compound & symmetry & theory & remark & formation energy per atom [eV atom⁻¹] & experiment \\
\hline
Ge$_2$Li$_2$O$_5$ & Ccc2 & DFT (r2SCAN) & - & -2.0 & - \\
GaN$_3$Sc$_2$ & Immm & PET-OMAD-S (machine-learned potential) & - & -1.4 & - \\
IrSe$_6$SiSr$_2$ & P2$_1$ & DFT (r2SCAN) & - & -1.2 & - \\
PtCoNi & P3m1 & hybrid DFT (HSE06) & - & -0.1 & - \\
RhIn2 & Fm-3m & OFR2 & - & -0.4 & - \\
Th3P4-type Nd$_3$Te$_4$ & - & DFT-PBEsol & - & -1.5 & - \\
Re$_3$Si & Fm$\bar{3}$m & DFT (r2SCAN) & - & 0.1 & Re3Si (phase not stated): formation enthalpy -12.6 kcal/mol (298 K) \\
Mg$_3$ScY$_2$ & P4/mmm & hybrid DFT (HSE06) & doubtful: it includes the strain energy of another functional's geometry & -0.1 & - \\